First-principles data

- SnOHBr (I-4): r2SCAN+rVV10 volume of the conventional unit cell (Z = 8) 632.0 Å³, volume per atom 19.75 Å³
- Al2Ga3N3As2 (R3m): AM05 unit cell volume (hexagonal axes, 30 atoms) 461.6 Å³
- ZnH2Se2O6 (P21/c): r2SCAN volume of the unit cell 264.7 Å³, number of formula units Z 2
- SnHgCuLiS4 (I-4): PBEsol cell volume V 344.9 Å³, number of atoms in the cell 16
- Pt2Ni2FeTh (Pmma): r2SCAN cell volume V 191.6 Å³, number of atoms in the cell 12, volume per atom 15.97 Å³
- Ni3Si (Pm-3m): OFR2 unit cell volume (Z = 1) 41.40 Å³, volume per atom 10.35 Å³
- MnMo2W (Imm2): r2SCAN cell volume 115.7 Å³, number of formula units Z 2
- AgAuCaGe2 (F222): PET-MAD-S 1.6 (machine-learned potential) unit cell volume 405.7 Å³, number of formula units Z 4, volume per atom 20.29 Å³
- MoLiP (F-43m): r2SCAN conventional cell volume (Z = 4) 177.0 Å³, volume per atom 14.75 Å³
- NbYGe (P4/nmm): HSE06 conventional cell volume 126.7 Å³, number of formula units Z 2
- AlGaB2As4 (P1): PBEsol unit cell volume 289.2 Å³, number of atoms in the cell 16, volume per atom 18.08 Å³
- ScCu3Sr4O8 (P4/mnc): r2SCAN unit cell volume 459.5 Å³, number of atoms in the cell 32, volume per atom 14.36 Å³
- Ba5SrZrO8 (Immm): r2SCAN+D3(BJ) cell volume (Z = 2) 602.2 Å³
- CdAg2SiTe2S2 (C2): r2SCAN+rVV10 volume of the unit cell 414.6 Å³, number of atoms in the cell 16
- MgBaC2O6 (R-3): HISS unit cell volume (hexagonal axes, Z = 3) 364.6 Å³
- Al2Ga2InSb5 (R3m): PBEsol volume of the conventional unit cell (hexagonal axes) 899.0 Å³, number of atoms in the cell 30